Ag$_3$MoBr$_6$Cl$_2$ (space group C2/m) / r2SCAN+U+rVV10 / formation energy: -0.55 eV atom⁻¹
VFe$_2$B$_4$ (space group Immm) / r²SCAN (remark: metallic, and in good metals electrons carry most of the heat) / Pugh ratio (K/G): 1.21 / v$_l$: 9.14 km/s / v$_t$: 5.74 km/s / average sound velocity: 6.32 km/s / Debye temperature: 942 K / theoretical minimum κ$_L$: 2.9 W m⁻¹ K⁻¹
La$_4$AuAl (space group P2$_1$/m) / r²SCAN / Fermi-level density of states: 1.02 per eV per atom
YCu$_2$Te$_3$ (space group C2/m) / r2SCAN+rVV10 / formation energy: -0.69 eV atom⁻¹
Ni$_{15}$RhZn$_4$ (space group P4/mmm) / r²SCAN / nickel 3d occupation number per atom: 8.9 / Ni 3d-band center vs. E$_F$ (occupied states): -1.98 eV / rhodium 4d occupation number per atom: 8.4 / Rh 4d-band center vs. E$_F$ (occupied states): -3.32 eV / zinc 3d occupation number per atom: 10 / Zn 3d-band center vs. E$_F$ (occupied states): -7.31 eV
Ba$_6$Ni$_{25}$S$_{27}$ (space group Pm$\bar{3}$m) / r²SCAN / color coordinate L*: 69 / colour parameter a*: -8 / CIELAB b*: 17 / chroma (C*$_{ab}$): 19
Cu$_3$TaTe$_3$Se (space group R3m), at 300 K / r2SCAN+rVV10 / phonon frequency at 50% of cumulative κ$_{lat}$ (grain size 100 nm): 41 cm⁻¹ / phonon frequency at 90% of cumulative κ$_{lat}$ (grain size 100 nm): 86 cm⁻¹
ZnMoTeO$_6$ (space group P2$_1$2$_1$2), oxygen monovacancy, site 4c at 0.15 0.28 0.57, in the growth that favours it most / r2SCAN+rVV10 with HSE06 band edges / E$_f$(q = +2, E$_F$ = E$_{VBM}$): -3.14 eV / E$_f$(q = +1, E$_F$ = E$_{VBM}$): -0.12 eV / E$_f$(q = -1, E$_F$ = E$_{VBM}$): 6.62 eV / E$_f$(q = -2, E$_F$ = E$_{VBM}$): 9.58 eV
Ba$_6$Zn$_5$In (space group Cmmm) / r²SCAN / plasma frequency: 3.54 eV / √⟨v_F²⟩: 5.16 ×10⁵ m/s / resistivity–mean free path product (ρλ): 21.3 ×10⁻¹⁶ Ω m² / minimum plasma energy ħω_p: 3.13 eV / largest principal plasma frequency: 3.81 eV / product of resistivity and electron mean free path along the most favourable axis: 18.5 ×10⁻¹⁶ Ω m²
C$_2$H$_6$Hg$_2$O$_6$Te$_2$ (space group C2/c), at 6 GPa / RS-DDH / theoretical smallest direct gap: 3.301 eV
CsBaMn$_2$I$_8$ (space group P$\bar{3}$) / r2SCAN+U+rVV10 / Ba quadrupolar coupling constant C$_Q$ (absolute value): 34.4 MHz / highest pure quadrupole resonance frequency of barium: 17.2 MHz / main component V$_{zz}$ of the EFG tensor at Mn: -1.12 ×10²¹ V/m² / Mn quadrupolar asymmetry parameter η$_Q$: 0.00 / Mn quadrupolar coupling constant C$_Q$ (absolute value): 8.90 MHz / highest pure quadrupole resonance frequency of manganese: 2.67 MHz
Mg$_4$FeRh$_5$ (space group P4/mmm) / r²SCAN / main component V$_{zz}$ of the EFG tensor at Fe: -0.41 ×10²¹ V/m² / Fe quadrupolar asymmetry parameter η$_Q$: 0.00
C$_{13}$H$_{19}$N$_5$O$_3$ (space group P$\bar{1}$) / r2SCAN+rVV10 / hole effective mass along a direction 26° from [10$\bar{1}$]: 13 m_0 / hole effective mass along a direction 23° from [01$\bar{1}$]: 26 m_0 / hole effective mass along a direction 12° from [111]: 44 m_0
Tl$_2$YTaO$_7$ (space group Cmmm), no spin / r²SCAN / density ρ: 8.93 g/cm³ / cohesive energy per atom: 5.52 eV atom⁻¹
Ti$_3$O$_3$N$_2$ (space group Cmc2$_1$) / r²SCAN / volume per atom: 11.5 Å^3/atom
C$_{15}$H$_9$N (space group Fdd2) / r2SCAN+rVV10 shifted to the HSE06 gap / refractive index at 589 nm for light polarized along a: 1.54 / refractive index at 589 nm for light polarized along b: 1.90 / index of refraction for c-polarized light (589 nm): 2.88